crystal	space group	method	remark	result
ZrBr$_3$	#193	r²SCAN+rVV10	-	unit-cell volume (8 atoms) 244.6 Å³; volume per atom 30.58 Å³
Y$_3$Ca$_2$LiS$_6$	#12	SG4	-	volume of the conventional unit cell (Z = 2) 494.6 Å³
Ru2PtPd2Ni3	Pmm2	r2SCAN	-	volume of the conventional unit cell (Z = 1) 104.3 Å³
MgHg2S3	Cc	PBE0	-	cell volume (24 atoms) 593.9 Å³
NiCuYB$_2$C	#119	r2SCAN	-	volume of the unit cell (Z = 2) 133.2 Å³
ZnBeCd$_4$Se$_2$Te$_4$	#156	PBEsol	-	unit cell volume (Z = 1) 347.5 Å³
Zn₃SSeTe	P3m1, #156	LDA	-	unit cell volume (Z = 1) 137.2 Å³
C49 ZrSi$_2$	-	PET-MAD (a learned potential that was trained on r²SCAN), at its own relaxed structure and not DFT's	-	conventional cell volume 200.9 Å³; number of formula units Z 4
ZnTi$_4$B$_4$	#71	r2SCAN	-	volume of the unit cell 195.7 Å³; number of atoms in the cell 18
HfSc$_2$MgO$_6$	#148	r²SCAN-L	-	conventional cell volume (hexagonal axes, Z = 3) 360.1 Å³
PH$_3$	#40	LDA	doubtful: it relaxed to a cell whose proportions differ from the given one's by over 8%	unit cell volume (Z = 4) 176.9 Å³
L12 YPd3	Pm-3m	PET-OMat (a learned potential that was trained on PBE), at its own relaxed structure and not DFT's	-	conventional cell volume (4 atoms) 70.24 Å³
SnZrBa$_2$O$_6$	#225	r2SCAN	-	unit cell volume (Z = 4) 578.3 Å³; volume per atom 14.46 Å³
Hf3Zr2VN6	P3m1	HISS	-	unit-cell volume 133.9 Å³; number of formula units Z 1; volume per atom 11.15 Å³
AlB2-type MoB$_2$	-	optB88-vdW	-	cell volume V (3 atoms) 26.66 Å³
Sc$_4$As$_2$Se$_3$	#12	HSE06	-	cell volume V (18 atoms) 417.1 Å³
NiIrGe$_2$	#26	PET-OMat-S (machine-learned potential)	-	volume of the unit cell 118.7 Å³; number of formula units Z 2
KICl$_2$	#194	LDA	-	conventional cell volume (Z = 2) 299.4 Å³
CdZnMg$_2$Te$_4$	#6	PBEsol	-	unit cell volume 257.1 Å³; number of formula units Z 1; volume per atom 32.14 Å³
Y3CuAl3Ge2	P-62m	PBEsol	-	cell volume 172.4 Å³; number of atoms in the cell 9; volume per atom 19.15 Å³
HgS	#160	PET-OMAD-S (machine-learned potential)	-	volume of the unit cell (hexagonal axes) 759.4 Å³; number of atoms in the cell 30
BiSbS$_3$	#160	PBE+D3(BJ)	-	unit cell volume (hexagonal axes) 368.0 Å³; number of atoms in the cell 15
MgScCCl	#186	r2SCAN	-	unit cell volume 134.2 Å³; number of atoms in the cell 8; volume per atom 16.78 Å³
monoclinic CuF2	P21/c	r²SCANh	-	volume of the conventional unit cell 68.34 Å³; number of atoms in the cell 6